First-principles data

amorphous Sn74Ga18Zn8 oxide
functional: r2SCAN with HSE06's shift
remark: a learned potential made the glass
calculated Eg (Tauc): 2.149 eV
n(633 nm): 2.085